At the PET-OMAD-S (machine-learned potential) level, W substituting for Mo in TiTaMoRu (space group F-43m) (1 in 8) shows a substitution energy of 0.41 eV.
According to HSE06, TaHf₃Se₆Te₂ (space group P2/m) has a density of states within about 0.4 eV of the Fermi level of 0.238 states/eV per atom.
At the r²SCAN level, Zn₆Ca₂Sr (space group P6/mmm) shows a mean Bader charge (Sr) of 1.32 e, a mean Bader charge (Ca) of 1.39 e and a mean Bader charge (Zn) of -0.68 e.
According to r²SCAN, UCu₃K₂S₅ (space group Cmcm) (T = 300 K) (remark: metallic, and in good metals electrons carry most of the heat; the lattice part leaves out scattering by electrons, so may be too high) has a lattice thermal conductivity of 1.4 W/(m K), an isotopically pure lattice thermal conductivity of 1.5 W/(m K), a lattice thermal conductivity in 100 nm grains of 1.2 W/(m K), a lattice thermal diffusivity of 0.82 mm²/s, an isochoric heat capacity of 1.77 MJ/(m³ K) and a heat capacity weighted anharmonic linewidth percent of frequency of 3.5.
At the r2SCAN+rVV10 level, Ag3VO4 (space group I-42m) shows a density of 6.11 g/cm³, an energy above competing phases of 46 meV/atom and a cohesive energy of 4.46 eV/atom.
At the HSE06 level, O vacancy in Li4GeO4 (space group Cmcm) (site 8f at 0 0.2 0.51) (remark: further charges may be stable) shows a transition level above valence band (+2/+1) of 2.19 eV, a transition level below conduction band (+2/+1) of 4.01 eV, a transition level above valence band (+1/0) of 2.55 eV and a transition level below conduction band (+1/0) of 3.64 eV.
At the PBEsol level, MgAgAl4 (space group C2/m) (+1.6% biaxial strain in the (001) plane) (remark: without LO-TO splitting) shows a top optical phonon of 312 cm-1.
According to r²SCAN, Be₃IrRh₄Co₄ (space group P4/mmm) has a density of 10.50 g/cm³, a cohesive energy of 5.23 eV/atom and a states at Fermi level of 0.638 per eV per atom.
At the r2SCAN shifted to the HSE06 gap level, Tl2AmP4O12 (space group I-4) shows a refractive index at long wavelengths of 1.87, an electronic permittivity of 3.49, a refractive index at 589 nm of 1.77, a birefringence at long wavelengths of 0.046, a birefringence at 589 nm of 0.047 and an onset of direct absorption at 1 per μm of 1.40 eV.
According to r²SCAN, TiMgLa₂O₆ (space group R3̄) has an energy of formation of -3.56 eV/atom.
At the r²SCAN level, Ni₄Ti₃Si₄ (space group Immm) shows a volume of 12.8 Å³/atom.
According to r²SCAN, ZrCa₂Na₃O₆ (space group C2/m) has a states at the Fermi level per eV per atom of its element (Ca 3d) of 0.034, a states at the Fermi level per eV per atom of its element (Zr 4d) of 0.013 and a states at the Fermi level per eV per atom of its element (O 2p) of 1.05.
At the r2SCAN+rVV10 level, α-Al(111) grown on tetragonal Ni₂B(101) shows a work of separation of 4.07 J/m², a shortest distance across of 2.23 Å and a contact potential of -0.864 eV.
According to r2SCAN+D3(BJ)-ATM, substitutional antimony on the gold site in A15 AuV₃ (with 25% antimony) has a density of states within about 0.4 eV of the Fermi level of 1.130 states/eV per atom.
According to r2SCAN+rVV10, BiSnK₂ (space group Pbcm) has a volume of 36.4 Å³/atom.
When unstrained Ge (diamond, Fd-3m) is measured, the highest zone-centre phonon is 300.6 cm⁻¹ (Raman). At the PET-MAD-S 1.6 (machine-learned potential) level, 4H-Ge ((112̄0) in-plane biaxial strain of +3.6%, no out-of-plane cell relaxation) (remark: without LO-TO splitting) shows a top optical phonon of 269 cm-1.